{"compound": "HgSeTeZn", "space_group": "R3m, rhombohedral", "method": "r2SCAN+rVV10", "volume of the unit cell (hexagonal axes) [Å³]": 683.8, "number of formula units Z": 6}